amorphous Hf0.5Y0.5O1.07N0.46 on 4H-SiC
functional: r2SCAN with hybrid band edges
remark: a learned potential made the glass
valence-band offset (4H-SiC minus Hf0.5Y0.5O1.07N0.46): 0.947 eV

ScNiGaN in P4/nmm
functional: DFT (r2SCAN)
average atomic basin volume of scandium from Bader analysis: 10.0 Å3
average atomic basin volume of nickel from Bader analysis: 12.4 Å3
average atomic basin volume of gallium from Bader analysis: 15.2 Å3
average atomic basin volume of nitrogen from Bader analysis: 14.2 Å3